Computed values

BeO2 (Pa-3) by r²SCAN+D3(BJ)-ATM => calculated energy gap 4.90 eV
Rb<sub>2</sub>AgPa<sub>2</sub>Se<sub>6</sub> (C2/m) by DFT-HSE06 => calculated energy gap 1.07 eV